First-principles data

LaSiBO5 [P31]; r2SCAN; largest longitudinal e 0.37 C/m²; largest longitudinal d 3.6 pC/N; largest shear d 6.2 pC/N; size of hydrostatic d 2.0 pC/N; largest longitudinal g 33.5 mV m/N; largest thickness coupling k2 0.6 %